First-principles data

- nepheline (NaAlSiO4) (P63): r2SCAN+rVV10 volume of the conventional unit cell 679.8 Å³, number of atoms in the cell 56, volume per atom 12.14 Å³